1. lead nickel tungstate (Fm-3m): r²SCAN+U Neel temperature 36 K, mean field temperature 49 K, Curie Weiss temperature -54 K, magnon bandwidth 13 meV, fastest magnon speed 9.2 km/s; vs experimental value: Pb2NiWO6 (perovskite): Néel temperature 56 K
2. Tl2VTe3O12 (R-3m): r²SCAN volume 14.2 Å³/atom
3. Cu2HgSiTe3Se (Cm), Mg at the Cu position: r²SCAN+rVV10 with HSE06 band edges transition level above valence band (+1/0) 0.70 eV, transition level below conduction band (+1/0) 0.01 eV
4. C7H4Cl2Se (P21/m): rVV10 bulk modulus 14 GPa
5. SrAgTeBr (P4/nmm), on the lattice of SrAgTeCl: TPSS mean electron effective mass 0.20 m_e
6. Sr6Ta2O11 (P1): r²SCAN electron Frohlich coupling 2.66, electron polaron binding 166 meV, electron polaron mass 1.2 m_e, mean longitudinal polar phonon 60 meV
7. Mg9Ag11In4 (Cmmm): r²SCAN field gradient Vzz (In) 6.75 ×10²¹ V/m², field gradient's asymmetry (In) 0.94, quadrupole coupling size (In) 126 MHz, highest NQR line (In) 19.4 MHz
8. SrNi2O6 (P-31m), on the lattice of SrPt2O6: PBEsol+DMFT largest lasting moment of a d shell in the paramagnet 0.097 μB, largest instantaneous moment of a d shell 1.197 μB, mass enhancement of the quasiparticles 1.059
9. RbNaZnS2 (C2/c): r²SCAN+rVV10 distance to the next valence band 0.00 eV
10. Ir2PtNi (I-4m2), -0.75% biaxial strain in the (001) plane: rMS-RPBEl density of states within about 0.2 eV of the Fermi level 1.108 states/eV per atom, mean Fermi velocity 3.542 10⁵ m/s, energy relative to the unstrained cell 2.388 meV/atom, mean in-plane stress, positive in tension -4.033 GPa
11. Ac3AlS6 (Cmc21): HSE06, with r²SCAN's spin-orbit correction computed band gap in the photodiode 3.34 eV
12. CaRh3Sn2 (P6/mmm): r²SCAN nearest neighbours (Rh–Sn) 2.62 Å, nearest neighbours (Ca–Sn) 3.37 Å